Simulation summary

[HSE06 + SOC] double perovskite LiBa2ReO6, conduction-band electrons: Seebeck coefficient at 300 K (doping 1e+18 per cm³) = -603 μV/K, Seebeck coefficient at 300 K (doping 1e+19 per cm³) = -406 μV/K, Seebeck coefficient at 300 K (doping 1e+20 per cm³) = -215 μV/K, Seebeck coefficient at 300 K (doping 1e+21 per cm³) = -71 μV/K